When TaGa3 [#139] is calculated with r2SCAN, the average Bader volume of Ta is 16.2 Å3 and the average Bader volume of Ga is 15.3 Å3.

When Ni52W36N12 glass is calculated with r2SCAN (remark: a learned potential made the glass), the ρ (Kubo-Greenwood, 300 K) is 162 micro-ohm cm.

When NaBaAgVSe4 [#82] is calculated with r2SCAN, the cell volume per atom is 27.5 Å³ per atom.

When TaWRu4Rh2 [#12] is calculated with r²SCAN+SOC, the formation enthalpy is -0.23 eV/atom.

When interstitial H in amorphous ZrSiO4 (mean over sites) is calculated with HSE06 (remark: this method failed its lab check; a learned potential made the glass), the (+1/-1) thermodynamic transition level above the valence band edge is 4.23 eV and the (+1/-1) thermodynamic transition level below the conduction band edge is 1.33 eV.

We ran HSE06 + SOC on CB electrons in SrZrV2O8 [#164] and found that its Seebeck coefficient at room temperature and a carrier concentration of 1e+18 cm⁻³ is -578 μV K⁻¹, its Seebeck coefficient at room temperature and a carrier concentration of 1e+19 cm⁻³ is -382 μV K⁻¹, its Seebeck coefficient at room temperature and a carrier concentration of 1e+20 cm⁻³ is -203 μV K⁻¹ and its Seebeck coefficient at room temperature and a carrier concentration of 1e+21 cm⁻³ is -74 μV K⁻¹.

We ran r2SCAN on BaIr2 [#191] and found that its unscreened plasma frequency is 3.81 eV, its rms electron group velocity at E_F is 3.72 ×10⁵ m/s, its ρ_0λ product is 14.7 ×10⁻¹⁶ Ω m², its ω_p,min is 1.01 eV, its ω_p,max is 4.61 eV and its resistivity × MFP along the best axis is 10.1 ×10⁻¹⁶ Ω m².

When a self-trapped electron in BiGa2S4 [P4/nnc] is calculated with r2SCAN, the trapping energy is 0.34 eV, the E_c − E_t is 1.19 eV and the structural distortion energy ΔE_dist is 0.85 eV.

We ran AM05 on skutterudite CeFe4P12 and found that its formation enthalpy is -0.79 eV/atom.

When Ta3Te4 [#12] is calculated with r2SCAN, the density of states at the Fermi level is 0.47 per eV per atom.

We ran r²SCAN+rVV10 on orthorhombic FeSe2(010) on an orthorhombic Ca2Si(100) substrate and found that its work of interfacial separation is 2.07 J/m2, its smallest cross-interface atomic separation is 2.47 Å and its interface dipole barrier is 3.16 eV.

When platinum on the germanium site in PtIn6Ge2O9 [#225] is calculated with r²SCAN with HSE06 band edges, the (-1/-2) thermodynamic transition level above the valence band edge is 1.42 eV, the (-1/-2) thermodynamic transition level below the conduction band edge is 1.13 eV, the (-2/-3) thermodynamic transition level above the valence band edge is 1.87 eV, the (-2/-3) thermodynamic transition level below the conduction band edge is 0.68 eV, the (-3/-4) thermodynamic transition level above the valence band edge is 2.17 eV and the (-3/-4) thermodynamic transition level below the conduction band edge is 0.38 eV.

We ran r2SCAN on Y3IrO6 [R-3] (at 300 K) and found that its Λ_median of heat-carrying phonons is 68 nm, its κ-weighted median phonon speed is 2.9 km/s and its median heat-carrier lifetime is 21 ps.

We ran r²SCAN + SOC on ordered CdTe0.5S0.5 [#115] (remark: The undoped crystal's own electrons and holes change the coefficient by 10 μV/K or more up to 10¹⁸ per cm³ at 900 K, and the second set's often at heavier doping and lower temperature too. Those values hang on the gap, and on giving electrons and holes the same relaxation time. r2SCAN usually makes a gap too narrow. HSE06 gives these bands a gap of 1.15 eV) and found that its conductivity-to-relaxation-time ratio (undoped, a direction, 600 K) is 0.0015 ×10¹⁸ per Ω m s, its conductivity-to-relaxation-time ratio (undoped, a direction, 900 K) is 0.037 ×10¹⁸ per Ω m s, its σ_c/τ (undoped, 600 K) is 0.0014 ×10¹⁸ per Ω m s and its σ_c/τ (undoped, 900 K) is 0.036 ×10¹⁸ per Ω m s.

We ran HSE06 on RbAsO2 [#57] and found that its computed E_gap is 5.17 eV.

We ran r2SCAN on CdAlRhO4 [P4122] and found that its 2p orbital population per O atom (occupied states) is 5.1 and its mean energy of the filled oxygen 2p states measured from the valence band edge is -4.00 eV.

When LiMnO4·3H2O [#186] is calculated with HSE06, the computed E_gap is 3.46 eV.

We ran r2SCAN on the (110) surface of BaIn2As2 [P2/m] and found that its surface energy per unit area is 0.55 J/m2.

When ScTi3Ir4 [#123] is calculated with r2SCAN, the formation enthalpy is -0.95 eV/atom.

When SrIn2Bi [#123] is calculated with r²SCAN+rVV10, the elastic constant C11 is 60.5 GPa, the elastic constant C12 is 34.3 GPa, the elastic constant C13 is 26.0 GPa, the elastic constant C33 is 53.9 GPa, the elastic constant C44 is 21.2 GPa and the elastic constant C66 is 19.1 GPa.

When SrZn2P2 [#164] is calculated with Boltzmann equation in r²SCAN, the wave-like tunneling fraction of the lattice thermal conductivity at room temperature from the Boltzmann transport equation with r2SCAN is 1.39 %, the ratio of maximum to minimum directional lattice thermal conductivity at room temperature from the Boltzmann transport equation with the r2SCAN functional is 1.50, the 300 K lattice thermal conductivity (LTC) in the lowest-κ direction from r2SCAN Boltzmann transport calculations is 5.94 W/m·K, the average frequency-normalised phonon linewidth at room temperature (Boltzmann transport, r2SCAN) is 2.12 %, the directionally averaged lattice thermal conductivity κ_L at room temperature from the r2SCAN phonon BTE is 7.92 W/m·K and the r2SCAN orientationally averaged lattice thermal conductivity κ_lat for 20 nm grains at room temperature is 2.66 W/m·K.

When AgBi2Te4 [#146] is calculated with r²SCAN+rVV10, the cell volume per atom is 31.5 Å³ per atom.

When Sn2Si2CGe3 [#38] is calculated with PBEsol, the transverse sound velocity v_t of the polycrystalline aggregate is 2.650 km/s and the Θ_D (elastic) is 317.6 K.

When La2CuO4 [#14] is calculated with r²SCAN+U, the density ρ is 6.56 g/cm^3. In experiments on La2CuO4 (Cmce), the density is 7.03 g/cm³ (single crystal, annealed in N2).